Simulation summary

DFT (r2SCAN) predicts that orthorhombic Mg$_4$La$_3$Ba [Pmmm] has a unit cell volume of 269.3 Å³ and a number of atoms in the cell of 8.

DFT-PBEsol predicts that CdHg2In3Sb3O3 [Cm] has a unit cell volume of 719.5 Å³ and a number of atoms in the cell of 24.

DFT (LDA) gives tetragonal WGeSi [I4mm] a unit cell volume of 84.01 Å³ and a number of atoms in the cell of 6.

PET-OMAD-S (machine-learned potential) predicts that tetragonal AlNaH$_4$ [I4$_1$/a] has a cell volume (24 atoms) of 263.8 Å³.

r2SCAN+rVV10 predicts that rhombohedral In$_2$Hg$_2$S [R-3m] has a cell volume V (hexagonal axes, 15 atoms) of 360.3 Å³.

DFT (r2SCAN) predicts that GdRhBiH2 [P63/mmc] has a unit cell volume of 152.9 Å³, a number of atoms in the cell of 10 and a volume per atom of 15.29 Å³.

PET-OMat-S (machine-learned potential) predicts that orthorhombic MnLiPO$_4$ [Pnma] (remark: not the ground state) has a unit cell volume (Z = 4) of 312.3 Å³ and a volume per atom of 11.15 Å³.

MACE-MPA-0 (machine-learned potential) predicts that tetragonal Cd$_3$Zr$_2$ [P4/nmm] has a unit-cell volume (10 atoms) of 218.4 Å³.

rev-vdW-DF2 predicts that CuAlNBr [R3m] has a unit-cell volume (hexagonal axes) of 203.4 Å³ and a number of atoms in the cell of 12.

r2SCAN+U gives orthorhombic Cu$_2$BaO$_3$ [Cmmm] a unit cell volume (Z = 2) of 179.4 Å³.

r2SCAN+U predicts that tetragonal Mo$_2$KF$_7$ [I4/mmm] has a unit cell volume of 269.6 Å³ and a number of formula units Z of 2.

PET-OMAD-S (machine-learned potential) gives tetragonal ZrHfCB [P4/mmm] a cell volume V of 52.76 Å³ and a number of formula units Z of 1.